Compound & Symmetry & Case & Functional & Remark & Substitutional energy [eV] \\
\hline
tetragonal Co$_2$HfSi$_2$ & I4/mmm & Co-site Ni, substitution level 1/10 & PBEsol & - & 0.13 \\
rhombohedral HgZnSTe & R3m & Hg-site Al, substitution level 1/7 & PBE & - & -1.14 \\
tetragonal ScBSe$_3$ & I$\bar{4}$m2 & B-site Ge, ε$_{biaxial}$ = -1.5%, strain plane (001) in the ordered-cell basis, doping level 1/5 & PBE & - & -1.09 \\
tetragonal CZTS (Cu$_2$ZnSnS$_4$) & I$\bar{4}$2m & Sn-site Al, substitution level 1/4 & PBE & - & -1.66 \\
monoclinic ScAlN$_2$ & C2/m & N-site C (next to 3 Al and 3 Sc), substitution level 1/24 & SevenNet-0+D3(BJ) (machine-learned potential) & - & 3.28 \\
monoclinic SiGe & Cm & Ge-site Bi (site 2 of 7), substitution level 1/21 & PET-OMAD-S (machine-learned potential) & - & 1.38 \\
tetragonal Zr$_3$Ag & P4/mmm & Ag-site Zn, -1% (001) epitaxial strain, dopant fraction 1/8 & r2SCAN & doubtful: it includes the strain energy of another functional's geometry & -0.82 \\
orthorhombic indium(I) bromide (InBr) & Cmcm & In-site Zn, substitution level 1/12 & PBE & doubtful & 1.34 \\
trigonal Ge$_3$Si & P3m1 & Ge-site Al (site 2 of 6), substitution level 1/24 & LDA & - & 0.51 \\
Zn2Sn3O8 & P63mc & In substituting for Zn (6-fold site), 1 in 4 & PW91 & doubtful: it includes the strain energy of another functional's geometry & 0.06 \\
triclinic NaLiSn$_4$As$_4$ & P$\bar{1}$ & Sn-site Sb (site 1 of 2), substitution level 1/12 & PBE & - & -0.06 \\
cubic gallium arsenide & - & Ga-site Al, substitution level 1/16 & PBE & doubtful & -0.26 \\
Mg2Zn2SiGeS8 & C2/m & Al substituting for Zn, 1 in 4 & PBEsol & - & -1.75 \\
triclinic Bi$_3$SbSe$_3$Te$_3$ & P1 & Bi-site Ti (site 1 of 3), substitution level 1/9 & LDA & doubtful: it includes the strain energy of another functional's geometry & -0.94 \\
SnSi5 & P2/m & Sb substituting for Sn, 1 in 4 & PBE & - & 0.42 \\
As2S3 & C2/m & Se substituting for As (6-fold site), 1 in 12 & r²SCAN+D3(BJ) & doubtful & 1.70 \\
GeGaSbTe$_4$ & - & Ge-site Sn in a sheet, substitution level 1/4 & PBEsol & - & -0.34 \\
olivine-type Mg$_2$SnS$_4$ & - & Mg-site Na (site 1 of 2), substitution level 1/8 & MACE-MPA-0 (machine-learned potential) & - & 1.47 \\
MgO & I4/mmm & P substituting for O, under +0.8% of biaxial strain in the (001) plane, 1 in 27 & PBEsol & doubtful: it includes the strain energy of another functional's geometry & 9.41 \\
PbSn3O4 & - & Cu substituting for Pb in a sheet, 1 in 4 & PET-OMat-S (machine-learned potential) & - & 1.47 \\
Al5PAs4 & R3m & In substituting for Al (site 1 of 5), 1 in 15 & r2SCAN & - & 0.62 \\
C15 HfW$_2$ & Fd$\bar{3}$m & W-site Re, substitution level 1/16 & PBE & - & -0.54 \\
orthorhombic In$_2$Al$_2$P$_3$As & Pmm2 & Al-site Ge (next to 4 P), substitution level 1/8 & PET-MAD-S 1.6 (machine-learned potential) & - & 1.66 \\
Pb2ZrTiO6 & Pmm2 & F substituting for O (next to 2 Ti), 1 in 24 & r2SCAN & doubtful: it includes the strain energy of another functional's geometry & 0.13 \\